Computed values

Formula, Space group, Theory, Result
CaMgC3, "Pmn21, no. 31", r2SCAN, ΔHf -0.14 eV atom⁻¹
CuMgMn4O8, P1, r2SCAN+U, bulk-to-shear modulus ratio 2.94; speed of sound (longitudinal) 6.90 km/s; S-wave velocity VS 3.34 km/s; Debye velocity 3.75 km/s; ΘD 505 K; κ_min 1.5 W/mK
Ca3HfPt4, "P4/mmm, no. 123", r2SCAN, ηQ(Hf) 0.00
Ir3Ga, "I4/mmm, no. 139", r2SCAN, σ_abs/V for a small spherical nanoparticle in water at λ = 400–700 nm 8.5 μm²/μm³; σ_abs/V for a small spherical nanoparticle in water at λ = 700–1350 nm 2.7 μm²/μm³